First-principles data

RhMo4V5 in P4/mmm by DFT-r2SCAN → shear modulus μ 72.9 GPa, elastic modulus (E) 199 GPa, Poisson's ratio 0.36, density 8.69 g cm⁻³, hydrostatic bulk modulus 239 GPa, universal anisotropic index 0.93